Computed values

B2 TbCd
functional: r²SCAN
reflectance (450 nm): 47 %
reflectance (550 nm): 48 %
reflectance (633 nm): 50 %
reflectance (650 nm): 51 %

hexagonal SrZn2Al3 in P6/mmm
functional: r²SCAN
reflectance (450 nm): 70 %
reflectance (550 nm): 66 %
reflectance (633 nm): 67 %
reflectance (650 nm): 66 %

tetragonal Ca2Ag7Zn in P-4m2
functional: r²SCAN
reflectance (450 nm): 74 %
reflectance (550 nm): 79 %
reflectance (633 nm): 81 %
reflectance (650 nm): 81 %

tetragonal La5IrS4 in I4/m
functional: r2SCAN+rVV10
reflectance (450 nm): 30 %
reflectance (550 nm): 17 %
reflectance (633 nm): 25 %
reflectance (650 nm): 30 %

rhombohedral InTi4Se8 in R-3m
functional: r2SCAN+rVV10
reflectance (450 nm): 26 %
reflectance (550 nm): 30 %
reflectance (633 nm): 40 %
reflectance (650 nm): 41 %

orthorhombic Ca6Al2Bi in Immm
functional: r²SCAN
reflectance (450 nm): 54 %
reflectance (550 nm): 51 %
reflectance (633 nm): 48 %
reflectance (650 nm): 49 %

cubic HoNi4Cd in F-43m
functional: r²SCAN
reflectance (450 nm): 45 %
reflectance (550 nm): 61 %
reflectance (633 nm): 67 %
reflectance (650 nm): 68 %

Hf3Zr3CoAs2 in P-62m
functional: r²SCAN
reflectance (450 nm): 48 %
reflectance (550 nm): 51 %
reflectance (633 nm): 55 %
reflectance (650 nm): 56 %

cubic CaLaPdAg in F-43m
functional: r²SCAN
reflectance (450 nm): 37 %
reflectance (550 nm): 56 %
reflectance (633 nm): 49 %
reflectance (650 nm): 48 %

Pb2AsI in R-3m
functional: r2SCAN+rVV10
reflectance (450 nm): 58 %
reflectance (550 nm): 53 %
reflectance (633 nm): 49 %
reflectance (650 nm): 49 %

4H-Ag
functional: r²SCAN
reflectance (450 nm): 92 %
reflectance (550 nm): 94 %
reflectance (633 nm): 95 %
reflectance (650 nm): 95 %

tetragonal MgCu4 in I4/m
functional: r²SCAN
reflectance (450 nm): 49 %
reflectance (550 nm): 69 %
reflectance (633 nm): 87 %
reflectance (650 nm): 89 %

Y3Zn9Si2 in Immm
functional: r²SCAN
reflectance (450 nm): 56 %
reflectance (550 nm): 55 %
reflectance (633 nm): 56 %
reflectance (650 nm): 56 %

hexagonal Zr4GeC2Sb in P-6m2
functional: r²SCAN
reflectance (450 nm): 47 %
reflectance (550 nm): 48 %
reflectance (633 nm): 51 %
reflectance (650 nm): 52 %

tetragonal SrIn2Ga2 in I4/mmm
functional: r²SCAN
reflectance (450 nm): 65 %
reflectance (550 nm): 62 %
reflectance (633 nm): 60 %
reflectance (650 nm): 60 %

rhombohedral CuZn2GaSe4 in R3m
functional: r²SCAN
reflectance (450 nm): 22 %
reflectance (550 nm): 21 %
reflectance (633 nm): 18 %
reflectance (650 nm): 17 %

ScPd2Pt5 in I4/mmm
functional: r²SCAN
reflectance (450 nm): 63 %
reflectance (550 nm): 68 %
reflectance (633 nm): 69 %
reflectance (650 nm): 68 %

monoclinic AgSn2GeTe4 in P2/m
functional: r2SCAN+rVV10
reflectance (450 nm): 64 %
reflectance (550 nm): 61 %
reflectance (633 nm): 62 %
reflectance (650 nm): 63 %

monoclinic Ga6Al7 in C2/m
functional: r²SCAN
reflectance (450 nm): 91 %
reflectance (550 nm): 90 %
reflectance (633 nm): 90 %
reflectance (650 nm): 90 %

TbB4 in P4/mbm
functional: r²SCAN
reflectance (450 nm): 33 %
reflectance (550 nm): 33 %
reflectance (633 nm): 40 %
reflectance (650 nm): 41 %

hexagonal Mg3Ni2IrIn3 in P-62m
functional: r²SCAN
reflectance (450 nm): 49 %
reflectance (550 nm): 49 %
reflectance (633 nm): 56 %
reflectance (650 nm): 58 %

Ca2IrN2 in I4/mmm
functional: r²SCAN
reflectance (450 nm): 45 %
reflectance (550 nm): 42 %
reflectance (633 nm): 38 %
reflectance (650 nm): 37 %

monoclinic Zr3C2N in C2/c
functional: r²SCAN
reflectance (450 nm): 34 %
reflectance (550 nm): 28 %
reflectance (633 nm): 24 %
reflectance (650 nm): 24 %

hexagonal Ta3InB2 in P63/mmc
functional: r²SCAN
reflectance (450 nm): 45 %
reflectance (550 nm): 47 %
reflectance (633 nm): 52 %
reflectance (650 nm): 53 %